First-principles data

| formula | symmetry | system | theory | remark | result |
|---|---|---|---|---|---|
| W2Se5O | I4/mmm | - | PET-OMAD-S (machine-learned potential) | - | compression modulus 98 GPa |
| amorphous Al2Hf2O7 on 4H-SiC | - | - | r2SCAN with hybrid band edges | a learned potential made the glass | valence band step from Al2Hf2O7 to 4H-SiC 2.27 eV |
| tetragonal TaMn3Rh4 | P4/mmm | - | DFT (r2SCAN) | - | absolute local spin moment on Mn including SOC 3.99 μ_B; absolute local spin moment on Rh including SOC 0.58 μ_B; total spin mag. moment incl. SO coupling 14.15 μB per formula unit |
| ZnAlPSe | R3m | (01-18) surface | r2SCAN+rVV10 | - | surface electron affinity Eea calculated with a semilocal XC functional 3.57 eV; surface semilocal ionization energy 5.98 eV |
| tetragonal Pt5Cu4Zn | P4/mmm | - | DFT (r2SCAN) | - | total DOS at the Fermi energy calculated with SOC 0.57 per eV per atom; cohesion energy calculated with SO coupling 4.52 eV/atom |
| monoclinic RbCuCl3 | C2/c | - | DFT (r2SCAN) | - | E_above_hull 9 meV/atom; cohesive energy Ec 3.08 eV/atom; density ρ 3.27 g/cm3 |
| tetragonal YMn9Si4 | I4/mcm | - | DFT (r2SCAN) | - | average Bader volume per Y atom 16.0 Å^3; average Bader volume per Mn atom 12.6 Å^3; average Bader volume per Si atom 16.6 Å^3 |
| BaPbHgO2I2 | Cm | - | DD-r2SCANH | - | calculated band gap 4.01 eV |